Simulation summary

formula & space group & case & theory & remark & result \\
\hline
SnIn2MnO6 & R-3, No. 148 & neutral indium monovacancy, 30-atom cell & PBEsol+DMFT & not the ground state & largest lasting moment of a d shell in the paramagnet 4.880 μB; largest instantaneous moment of a d shell 4.892 μB \\
B2 AlFe & - & -0.8% biaxial strain in the (111) plane & PBEsol+DMFT & - & largest lasting moment of a d shell in the paramagnet 0.558 μB; largest instantaneous moment of a d shell 1.714 μB; mass enhancement of the quasiparticles 1.698 \\
FeGe2 & I4/mcm & - & PBEsol+DMFT & - & largest lasting moment of a d shell in the paramagnet 0.789 μB; largest instantaneous moment of a d shell 1.826 μB; mass enhancement of the quasiparticles 2.277 \\
CoWZrSi2 & I-4m2, No. 119 & +1.5% biaxial strain in the (001) plane & PBEsol+DMFT & - & largest lasting moment of a d shell in the paramagnet 0.500 μB; largest instantaneous moment of a d shell 1.484 μB; mass enhancement of the quasiparticles 1.408 \\